Computed values

- Na4InBr5 (space group I4/m), (100) surface, 14.4 Å film: HISS+SOC surface electron affinity 1.74 eV
- kanonaite (AlMnSiO5): r2SCAN+U distance to the next valence band of its spin 0.32 eV
- ScZrMn4 (space group F-43m): r²SCAN interband ε2 (0.5 eV) 41, interband ε2 (0.75 eV) 42, interband ε2 (1 eV) 48, interband ε2 (1.25 eV) 39, interband ε2 (1.5 eV) 29, interband ε2 (2 eV) 20
- RuNiS4 (space group P2_1/c, no. 14): r2SCAN shifted to the HSE06 gap theoretical onset above band gap 0.44 eV, onset of direct absorption at 10 per μm 2.38 eV, direct absorption at 589 nm 1.3 per μm, efficiency of an ideal solar cell 0.5 μm thick by direct absorption 18.7 %
- SnGeC3Si (space group Cm, no. 8): GGA-PBEsol density of states within about 0.4 eV of the Fermi level 0.056 states/eV per atom
- CoZr3Hf3As2 (space group P-62m, no. 189): r²SCAN unscreened plasma energy of free electrons 3.35 eV, least unscreened plasma energy over polarisations 1.97 eV, lowest plasmon 18.63 eV, plasmonic quality −ε1/ε2 at 633 nm 0.01, sunlight absorbed by an opaque piece 45 %, daylight through a 10 nm film 23 %
- Y3Si5 (031) (space group Fdd2, no. 43), outermost layer Si, subsurface 2 Si: r²SCAN work function 4.14 eV
- stannite copper zinc germanium sulfide (space group I-42m, no. 121): HSE06 bulk modulus in HSE06 77 GPa, shear modulus in HSE06 35 GPa, Young's modulus in HSE06 92 GPa